Computed values

[r2SCAN+rVV10] WSbO5 (space group Cc, #9): cell volume = 697.8 Å³, number of atoms in the cell = 56, volume per atom = 12.46 Å³
[DFT-PBEsol] Pd3Te2 (space group R32): cell volume (hexagonal axes) = 311.8 Å³, number of formula units Z = 3, volume per atom = 20.79 Å³
[DFT-PBEsol] ordered CdS0.8Se0.2 (space group Cm, #8): volume of the conventional unit cell (20 atoms) = 506.8 Å³, volume per atom = 25.34 Å³
[DFT (r2SCAN)] SrLa2Pt (space group R-3m, #166): conventional cell volume (hexagonal axes, 12 atoms) = 492.0 Å³
[DFT (r2SCAN)] Sc5Ru4Hg (space group P4/mmm, #123): unit-cell volume (10 atoms) = 173.1 Å³, volume per atom = 17.31 Å³
[DFT (LDA)] Pt2CoNiGa3Al3 (space group Pm, #6): conventional cell volume = 143.1 Å³, number of formula units Z = 1
[DFT (r2SCAN)] AuS (space group Imma): volume of the conventional unit cell = 465.8 Å³, number of atoms in the cell = 16
[DFT-PBE] Ba2GdBiO6 (space group P2_1/c, #14): volume of the conventional unit cell (Z = 2) = 331.4 Å³
[MACE-MPA-0 (machine-learned potential)] Hf2Co3Pt3B2 (space group P4mm, #99): unit-cell volume = 134.0 Å³, number of formula units Z = 1
[GFN1-xTB (tight binding)] Al2PAs (space group P-4m2): unit-cell volume = 171.9 Å³, number of formula units Z = 2
[DFT-PBEsol] Co2AgAl3 (space group P4/mmm, #123): unit cell volume = 76.89 Å³, number of formula units Z = 1
[r2SCAN+rVV10] ScNb2O6 (space group P2_1/c, #14): volume of the unit cell (Z = 2) = 212.4 Å³, volume per atom = 11.80 Å³
[PET-MAD-S 1.6+D3(BJ) (machine-learned potential)] MoTeSe (space group C2/m, #12): cell volume V (Z = 8) = 556.2 Å³
[PET-OMat-S (machine-learned potential)] ZrTiRe4 (space group P63mc): volume of the conventional unit cell (12 atoms) = 204.1 Å³
[r2SCAN+U] CsCu3O2 (space group P-3m1, #164): unit cell volume = 125.3 Å³, number of atoms in the cell = 6, volume per atom = 20.88 Å³
[PET-OMat-S (machine-learned potential)] Na2MoF5 (space group P4/mmm, #123) (remark: not the ground state): conventional cell volume = 144.9 Å³, number of atoms in the cell = 8, volume per atom = 18.11 Å³
[PBE+U] Na2VSiO5 (space group P4/nmm, #129): volume of the conventional unit cell = 219.1 Å³, number of atoms in the cell = 18
[DFT-PBEsol] Pd3In7 (space group Im-3m, #229): unit-cell volume (Z = 4) = 840.1 Å³, volume per atom = 21.00 Å³
[PBE+D3(BJ)] CuAu-ordered InGaSb2: volume of the conventional unit cell = 128.8 Å³, number of formula units Z = 1, volume per atom = 32.20 Å³
[DFT-PBEsol] Ta2PdAuAl2 (space group C2/m, #12): volume of the conventional unit cell (12 atoms) = 187.8 Å³, volume per atom = 15.65 Å³
[DFT-PBE] V2Cr2W2Si5 (space group Ibam, #72): volume of the conventional unit cell (44 atoms) = 583.0 Å³
[DFT (r2SCAN)] Bi3RuTa12O36 (space group P1): unit-cell volume (52 atoms) = 662.5 Å³
[DFT (r2SCAN)] ordered ScPtIn1.5Al0.5 (space group Cm, #8): unit-cell volume (16 atoms) = 315.8 Å³
[PET-OMat-S (machine-learned potential)] CsYTe2 (space group R3m): unit cell volume (hexagonal axes, 12 atoms) = 482.6 Å³, volume per atom = 40.22 Å³